Calculated properties

Compound & Space group & Case & Method & Remark & Result \\
\hline
inverse Heusler CoFe2Ge & - & dilute boron substitutional on germanium (B_Ge) & DFT-r2SCAN & with a chemical potential of -0.03 eV for the replaced atom & ΔH_sol (elemental solute reference) 1.27 eV \\
Rh2Y3Si3 & Cmcm & single arsenic impurity atom & DFT-r2SCAN & it replaces Si; with a chemical potential of -1.31 eV for the replaced atom & ΔH_sol (elemental solute reference) -2.44 eV \\
In & I4/mmm & dilute Sc solute & DFT-r2SCAN & it replaces In & ΔH_sol (elemental solute reference) -1.02 eV; heat of solution ΔH_sol at the solubility limit 0.61 eV; ΔV -12.4 Å³ per solute atom \\
NbTi3N4 & Pm-3m & single silicon impurity atom & DFT-r2SCAN & it replaces Nb; with a chemical potential of -1.65 eV for the replaced atom & ΔH_sol (elemental solute reference) 0.31 eV \\
Cr3Nb3N & Fd-3m & single silicon impurity atom & DFT-r2SCAN & it replaces Cr; with a chemical potential of 0.0 eV for the replaced atom & ΔH_sol (elemental solute reference) -2.16 eV \\
Fe3Zr2Si & P6_3/mmc & single arsenic impurity atom & DFT-r2SCAN & it replaces Si; with a chemical potential of -1.6 eV for the replaced atom & ΔH_sol (elemental solute reference) -1.53 eV \\
C14 Laves phase Cu3Mg2Si & - & single arsenic impurity atom & DFT-r2SCAN & it replaces Si; with a chemical potential of -0.85 eV for the replaced atom & ΔH_sol (elemental solute reference) -0.77 eV \\
Ti4CN3 & Pm-3m & single copper impurity atom & DFT-r2SCAN & it replaces Ti; with a chemical potential of -2.13 eV for the replaced atom & ΔH_sol (elemental solute reference) 2.48 eV \\
In4Pd2Y5 & Pbam & single aluminum impurity atom & DFT-r2SCAN & it replaces In; with a chemical potential of -1.03 eV for the replaced atom & ΔH_sol (elemental solute reference) -0.62 eV \\
InMg2Sc3 & P-3m1 & single tungsten impurity atom & DFT-r2SCAN & it replaces In; with a chemical potential of -1.24 eV for the replaced atom & ΔH_sol (elemental solute reference) 0.50 eV \\
Ti4GeSi7 & I2_12_12_1 & dilute boron substitutional on silicon (B_Si) & DFT-r2SCAN & with a chemical potential of -0.05 eV for the replaced atom & ΔH_sol (elemental solute reference) 1.66 eV \\
alpha-Sn4Ir & - & single hafnium impurity atom & DFT-r2SCAN & it replaces Sn; with a chemical potential of 0.0 eV for the replaced atom & ΔH_sol (elemental solute reference) -0.63 eV \\